Cu<sub>2</sub>HgTiS<sub>2</sub>Se<sub>2</sub> in Fmm2, #42 by SevenNet-0 (machine-learned potential) → volume of the conventional unit cell 715.4 Å³, number of atoms in the cell 32
Sc<sub>2</sub>TiO<sub>5</sub> in Cmc2<sub>1</sub>, #36 by PBEsol → conventional cell volume 395.5 Å³, number of atoms in the cell 32
Ca<sub>2</sub>HgSSe<sub>2</sub> in Cmc2<sub>1</sub>, #36 by PBEsol → cell volume V 690.7 Å³, number of atoms in the cell 24
Mo2SSe3 in P3m1 by PBE+D3(BJ) → volume of the conventional unit cell 114.5 Å³, number of formula units Z 1, volume per atom 19.08 Å³
ordered Sn<sub>0.125</sub>Ge<sub>0.125</sub>Si<sub>0.75</sub>C in Cm, #8 by PBE → cell volume V 366.4 Å³, number of atoms in the cell 32
In3Al2GaN6 in C2/m by r²SCAN → unit cell volume (Z = 2) 254.7 Å³
NiPt<sub>4</sub> in C2/m, #12 by PBEsol → unit cell volume (Z = 2) 142.6 Å³
GaGeAsS in P-6m2, #187 by vdW-DF3-opt2 → volume of the conventional unit cell (8 atoms) 187.4 Å³
Ag2Ga in P-62m by HSE06 → conventional cell volume (Z = 3) 153.8 Å³
Y6RuIr5 in Immm by r²SCAN → cell volume (Z = 2) 476.2 Å³, volume per atom 19.84 Å³
bcc molybdenum by PBE → cell volume V (2 atoms) 31.54 Å³
Sc3CuAl2 in P4/mmm by LDA → conventional cell volume (Z = 1) 105.1 Å³
CrSi in P213 by LDA → cell volume (8 atoms) 92.70 Å³
cubic gallium(III) antimonide by PBE → cell volume (Z = 4) 240.0 Å³
CrWF<sub>6</sub> in R-3, #148 by r²SCAN (remark: doubtful) → conventional cell volume (hexagonal axes, 24 atoms) 307.3 Å³, volume per atom 12.80 Å³
DyCuW<sub>2</sub>O<sub>8</sub> in P-1, #2 by r²SCAN → unit cell volume (12 atoms) 154.0 Å³
SrGa<sub>4</sub> in I4/mmm, #139 by r²SCAN → volume of the conventional unit cell (10 atoms) 209.7 Å³
CdIn<sub>2</sub> in Fm-3m, #225 by PET-OMAD-S (machine-learned potential) → volume of the conventional unit cell (12 atoms) 318.5 Å³
Au<sub>2</sub>Ag<sub>8</sub>In in C2/m, #12 by PET-OMat-S (machine-learned potential) → volume of the unit cell (Z = 2) 400.8 Å³
CaIn2S4 in Fd-3m by r²SCAN → unit cell volume (56 atoms) 1390 Å³
ordered YSc<sub>0.5</sub>Ga<sub>0.5</sub>N<sub>2</sub> in R-3m, #166 by SevenNet-0+D3(BJ) (machine-learned potential) → volume of the unit cell (hexagonal axes) 297.3 Å³, number of atoms in the cell 24
MoOF<sub>2</sub> in P2/m, #10 by r2SCAN+U → unit cell volume 125.8 Å³, number of atoms in the cell 8, volume per atom 15.73 Å³
ZrTi<sub>2</sub>Si<sub>6</sub> in C222, #21 by HSE06 → cell volume (Z = 2) 266.3 Å³
Y<sub>2</sub>NiCu in Amm2, #38 by PBEsol → cell volume (8 atoms) 160.2 Å³